First-principles data

Formula; Symmetry; Case; Theory; Remark; Formation energy from the elements [eV atom⁻¹]; experimental value
RbK3(SO4)2; P-3m1; -; DFT-r2SCAN; -; -2.0; -
MgHf5Rh6; Immm; -; DFT-r2SCAN; -; -0.9; -
TaV2C; Cmcm; -; DFT-PBEsol; -; -0.4; -
Mg0.244Zn0.756Te; F-43m; random alloy; r2SCAN+rVV10; -; -0.6; -
Zn7S6Se; R3m; -; BEEF-vdW; -; -0.8; -
Zr3Al2Si; Pnma; -; DFT-r2SCAN; -; -0.7; -
Sn3Ge2SiN8; R3m; -; DFT-HSE06; -; 0.1; -
Sc3SiO; Pm-3m; -; DFT-r2SCAN; -; -1.6; -
La2Pt3GaSi4; P-4m2; -; DFT-r2SCAN; -; -1.1; -
A15 Nb3Sb; -; -; PET-OMat-S (machine-learned potential); -; -0.3; -
ScAlCO; R-3m; -; DFT-r2SCAN; -; -2.0; -
Ca2Au3In4Ge2; Cmmm; -; DFT-r2SCAN; -; -0.5; -
MnP2; P6/mmm; -; vdW-DF; "not the ground state; doubtful: it includes the strain energy of another functional's geometry"; 0.5; -
SrPdAuGa2; I-4m2; -; DFT-r2SCAN; -; -0.7; -
Mo3O7F2; Amm2; -; DFT-PBEsol; -; -2.2; -
ScBi2AlGaN5; Cm; -; DFT-HSE06; -; -0.2; -
Cs4Ba3SrAs2Sb2; Fmm2; -; DFT-r2SCAN; -; -1.0; -
ScBC; P63/mmc; -; PET-OMat-S (machine-learned potential); -; -0.6; -
Ba2Sr2SbBr5; Immm; -; r2SCAN+D3(BJ)-ATM; -; -2.3; -
Pb2Sn2Se3Te; Pmmm; -; DFT-r2SCAN; -; -0.5; -
BaCo6As2; P4/mmm; -; DFT-PBEsol; -; -0.3; -
Cs2NiO3; Cmcm; -; r2SCAN+U; -; -1.1; -
SrSi(AsO4)2; C2/m; -; DFT-r2SCAN; -; -2.1; -
Cu4Al; Cmmm; -; DFT-HSE06; -; 0.1; -
Zn2InPN4; Pmn21; -; r2SCAN+rVV10; -; -0.5; -
Nb4Ge2CN; P-3m1; -; DFT-r2SCAN; -; -0.7; -
Ca3LaAlAs4; Pcca; -; DFT-r2SCAN; -; -1.4; -
Fe2(SeO3)3 (ferric selenite); P63/m; -; HSE06+D3; D3 may have made this false; -1.1; Fe2(SeO3)3 (phase not stated): formation enthalpy -1706.2 kJ/mol (298 K)
Ni5AlP2; Immm; -; DFT-r2SCAN; -; -0.5; -
Ru2CoAgAl6; Amm2; -; DFT-HSE06; -; -0.5; -
Zr2Ti3Cu2; R3m; -; DFT-r2SCAN; -; 0.0; -
TiRu2RhAl2; Cmmm; -; DFT-PBEsol; -; -0.8; -